DFT results

At the DFT-r2SCAN level, the (100) facet of spinel CdRh2O4 (terminated by a half-occupied layer of Cd, with 2 O beneath, from the bulk band edges) shows a surface electron affinity χ of 3.36 eV.
According to rMS-RPBEl, tetragonal LaRuSn3 (I4mm, #107) has a mean density of states in a window of roughly ±0.2 eV centred on E_F of 0.403 states/eV per atom.
According to DFT-r2SCAN, triclinic Rb3RuF6 (P-1, #2) has a net magnetic moment μ of 0.10 μB/atom.
According to r2SCAN+U, monoclinic MgMnP2O7 (C2, #5) has an avg. Bader charge (Mg) of 1.79 e, an avg. Bader charge (Mn) of 1.61 e, an avg. Bader charge (P) of 3.90 e and an avg. Bader charge (O) of -1.60 e.
According to DFT-r2SCAN, the (100) facet of tetragonal CoPd8 (I4/mmm, #139) (terminated by 3 Pd, with CoPd2 beneath) has an isotropic part of the surface stress tensor (positive for tension) of 1.9 N/m.
According to DFT-HSE06, monoclinic LuTaSe4 (P2/c, #13) (-1% [010] uniaxial strain) has a lowest q = 0 optical phonon frequency ν_opt (minus sign if imaginary) of 50.45 cm-1.
According to r2SCAN+rVV10, tetragonal SrLa2AlO (P4/mmm, #123) has a g(E_F) of 0.40 per eV per atom.
According to DFT-r2SCAN, orthorhombic PbP2N4 (Ama2, #40) has a mass density of 6.20 g cm⁻³ and a cohesion energy of 4.53 eV atom⁻¹.
At the DFT-r2SCAN level, Ga7BN8 (Cm) shows a net magnetic moment μ of 0.00 μB/atom.
At the HSE06+D3, Reuss's bound, as under hydrostatic pressure level, spherocobaltite (cobalt carbonate) (remark: D3 may have made this false) shows a compression modulus of 130 GPa. In experiments on it, the bulk modulus is 125 GPa.
At the DFT-r2SCAN level, BaPd4O8 (R-3m) shows an energy offset ΔE to the next same-spin valence band of 0.03 eV.
At the DFT-HSE06 level, orthorhombic NiRh2Te2 (Ibam, #72) shows a calculated SOC-corrected band gap of 0.00 eV.
At the DFT-r2SCAN level, tetragonal URu2Si2 (I4/mmm, #139) shows a real relative permittivity (n² − k²) at 633 nm of 7.7 and an imaginary dielectric function ε_2(633 nm) of 19.
According to DFT-r2SCAN, the (11-20) facet of trigonal ordered Mg0.5Hg0.5S (P3m1, #156) (MgHgS2-terminated, with MgHgS2 beneath, from the bulk band edges) has a surface electron affinity χ of 4.74 eV.
According to DFT-HSE06, tetragonal Bi2CdO4 (I41/amd, #141) has a calculated energy band gap of 4.07 eV.
At the optB86b-vdW level, orthorhombic MgCuAl (Imma, #74) shows a volume of 15.7 A^3/atom.
According to DFT-PBEsol, K2NaLiSe2 (P-4m2) has a lowest q = 0 optical phonon frequency ν_opt (minus sign if imaginary) of 71.95 cm-1, a lattice thermal conductivity at 300 K, averaged over x, y and z of 1.229 W/m·K, a lattice thermal conductivity perpendicular to the c axis at 300 K of 1.290 W/m·K, a c-axis κ_lat at 300 K of 1.106 W/m·K and an isotopically pure lattice thermal conductivity κ_pure at 300 K, averaged over x, y and z of 1.238 W/m·K.
At the DFT-r2SCAN level, TiV4Mo5 (P4/mmm) shows a mean Ti Bader volume of 10.3 Å^3, a mean V Bader volume of 10.8 Å^3 and a mean Mo Bader volume of 18.4 Å^3.
At the PET-OMat-S (machine-learned potential) level, orthorhombic ZrMoSi (Pnma, #62) shows a volume of 17.0 A^3/atom.
According to DFT-PBEsol, the (001) facet of monoclinic CoVO4 (C2/m, #12) (11.8 Å thick film) has a surface electron affinity χ of 5.74 eV.
At the DFT-r2SCAN level, tetragonal BiNpO4 (P4/mmm, #123) shows a calculated energy band gap of 0.10 eV.
According to DFT-r2SCAN, CaYCo2Si4 (Amm2) has a ρλ product along the least favorable axis of 34.3 ×10⁻¹⁶ Ω m².
At the DFT-r2SCAN level, tetragonal GaTiSbO6 (P42nm, #102) shows a F_vib including zero-point energy at 50 K of 74 meV atom⁻¹, a F_vib including zero-point energy at 100 K of 73 meV atom⁻¹, a F_vib including zero-point energy at 200 K of 67 meV atom⁻¹, a F_vib including zero-point energy at 298 K of 54 meV atom⁻¹, a F_vib including zero-point energy at 600 K of -21 meV atom⁻¹ and a F_vib including zero-point energy at 1000 K of -175 meV atom⁻¹.
According to DFT-r2SCAN, rhombohedral KAc(SeO3)2 (R-3, #148) has an energy above the convex hull of 61 meV atom⁻¹, a cohesion energy of 4.53 eV atom⁻¹, a mass density of 4.69 g cm⁻³ and a ΔE_f with SOC of -1.874 eV atom⁻¹.